tantalum tungsten chromium phosphide (TaWCr$_2$P$_4$) (Amm2) by SevenNet-0 (machine-learned potential) (remark: doubtful: it relaxed to a cell whose proportions differ from the given one's by over 8%) → cell volume V 218.7 Å³, number of atoms in the cell 16
magnesium zinc indium oxide (MgZnIn$_4$O$_8$) (F$\bar{4}$3m) by DFT (PBE) → cell volume V (56 atoms) 736.9 Å³
niobium nickel arsenide (NbNiAs$_2$) (Pnma) by DFT (r2SCAN) → cell volume V (16 atoms) 260.2 Å³
Pd-Sn compound PdSn$_2$ (I4$_1$/acd) by rev-vdW-DF2 → cell volume V (Z = 16) 1061 Å³, volume per atom 22.11 Å³
Mg$_2$Zn$_3$S$_2$Te$_3$ (R3m) by MACE-MPA-0 (machine-learned potential) → cell volume V (hexagonal axes) 822.7 Å³, number of formula units Z 3
tantalum germanide (TaGe$_2$) (P4/nmm) by DFT (r2SCAN) → cell volume V 101.4 Å³, number of atoms in the cell 6, volume per atom 16.89 Å³
C$_6$H$_4$O$_2$NCl (P1) by r2SCAN+D4 → cell volume V 153.0 Å³, number of atoms in the cell 14
Ga$_3$SbN$_4$ (P3m1) by DFT (PBEsol) → cell volume V 102.0 Å³, number of formula units Z 1
potassium tin fluoride (KSnF$_5$) (P4/mmm) by r2SCAN+rVV10 → cell volume V (Z = 1) 124.2 Å³
KNbO3 (Amm2) by DFT (r2SCAN) → cell volume V 133.0 Å³, number of atoms in the cell 10
Lu-Pt-Sn compound LuPt$_2$Sn$_2$ (P6$_3$/mmc) by DFT (r2SCAN) → cell volume V 220.7 Å³, number of atoms in the cell 10
Ta2ReMoP4 (P3m1) by DFT (r2SCAN) → cell volume V 119.9 Å³, number of formula units Z 1
Y-Zn-In compound Y$_4$ZnIn (P4/mmm) by DFT (r2SCAN) → cell volume V 166.9 Å³, number of formula units Z 1, volume per atom 27.82 Å³
rubidium lithium zinc sulfide (RbLiZnS$_2$) (F222) by hybrid DFT (HSE06) → cell volume V 438.5 Å³, number of atoms in the cell 20
GaAlNAs (Pmm2) by DFT (PBE) → cell volume V (4 atoms) 66.19 Å³
magnesium mercury selenide (MgHgSe$_2$) (P3m1) by DFT (r2SCAN) → cell volume V 223.5 Å³, number of formula units Z 2, volume per atom 27.93 Å³
rubidium zinc oxide (Rb$_2$Zn$_2$O$_3$) (C2/m) by DFT (r2SCAN) → cell volume V 231.0 Å³, number of formula units Z 2
Be$_2$Zn$_3$Se$_3$Te$_2$ (R3m) by MACE-MPA-0+D3(BJ) (machine-learned potential) → cell volume V (hexagonal axes) 675.6 Å³, number of formula units Z 3
Li$_4$Fe$_3$Cr$_3$Nb$_2$O$_{16}$ (Cm) by r2SCAN+U → cell volume V (56 atoms) 576.2 Å³
lithium calcium antimonide (LiCaSb) (Pnma) by optB86b-vdW → cell volume V (Z = 4) 288.1 Å³, volume per atom 24.01 Å³
Cd$_2$Hg$_2$SeTe$_3$ (Fmm2) by Stillinger-Weber (force field) → cell volume V 1033 Å³, number of atoms in the cell 32, volume per atom 32.27 Å³
GeBiTe$_2$Se (C2) by rVV10 → cell volume V (Z = 4) 661.1 Å³, volume per atom 33.06 Å³
Dy-Mg-Cu compound DyMg$_2$Cu$_9$ (P6$_3$/mmc) by DFT (r2SCAN) → cell volume V (Z = 2) 340.6 Å³
φ-AgIn2 (I4/mcm) by DFT (LDA) → cell volume V (12 atoms) 253.4 Å³, volume per atom 21.12 Å³